Task: estimate the r²SCAN+U result for WBO₃ (space group R3̄c, #167) (temperature: 300) (remark: without scattering by spins).
Answer: lattice thermal conductivity in its best direction at 300 K by the Boltzmann equation in r2SCAN+U 36.07 W/(m K), mean lattice thermal conductivity with one isotope of each element at 300 K by the Boltzmann equation in r2SCAN+U 36.05 W/(m K), lattice thermal conductivity along a at 300 K by the Boltzmann equation in r2SCAN+U 36.07 W/(m K), lattice thermal conductivity along b at 300 K by the Boltzmann equation in r2SCAN+U 36.07 W/(m K) and lattice thermal conductivity along c at 300 K by the Boltzmann equation in r2SCAN+U 33.56 W/(m K)